Q: What does r2SCAN + spin-orbit coupling give for Cl8InNaPb2 (space group P2/m, no. 10)?
A: The spin splitting ΔEVB is 0.00 meV, the k-linear spin-splitting coefficient of the valence band is 0.00 eV Å, the CB spin splitting is 0.00 meV and the SOC-induced spin-splitting parameter α (conduction band) is 0.00 eV Å.